Simulation summary

## SrZn2O3 (space group Immm)
r²SCAN results
total spin moment: 0.00 μB/formula unit

## Pt4ZnGa4Si3 (space group P-42m)
r²SCAN results
total spin moment: 0.00 μB/formula unit

## Cu12Al3Si4 (space group I-43d)
r²SCAN results
total spin moment: 0.00 μB/formula unit

## Ca12Ni6Ga (space group Im-3)
r²SCAN results
total spin moment: 2.49 μB/formula unit

## Sc2TiN3 (space group P-3m1)
r²SCAN results
total spin moment: 0.00 μB/formula unit

## HgGaAlTe4 (space group I-4)
r2SCAN+rVV10 results
total spin moment: 0.00 μB/formula unit

## RuCoNi2 (space group F-43m)
GGA-PBE results
remark: another spin order may be lower
total spin moment: 3.74 μB/formula unit

## NpSnBr5 (space group P2_1/m)
r2SCAN+rVV10 results
total spin moment: 4.00 μB/formula unit

## FeCoPt2 (space group Pmmn)
r2SCAN+rVV10 results
total spin moment: 5.78 μB/formula unit

## AlF3 (space group Cmcm)
r²SCAN results
total spin moment: 0.00 μB/formula unit

## PtSeS (space group Pca2_1)
r2SCAN+rVV10 results
total spin moment: 0.00 μB/formula unit

## Sc4Pt7Si2 (space group Pbam)
r²SCAN results
total spin moment: 0.00 μB/formula unit